Compound, Theory, Remark, Inverse interfacial capacitance density including ionic relaxation [m²/F], Relaxed-ion EOT penalty [angstrom]
MoO2(101) [P42/mnm] with a ScAl3N4(010) [Cm] overlayer, r2SCAN+rVV10, an idealized interface; this method failed its lab check, -0.9, -0.3
NbN(100) [Fm-3m] with a BN(0001) [P63/mmc] overlayer, r2SCAN+rVV10, an idealized interface; this method failed its lab check, -0.8, -0.3
Ia-3 Y2O3(110) on Fm-3m Pt(110), r2SCAN+rVV10, an idealized interface; this method failed its lab check, 0.3, 0.1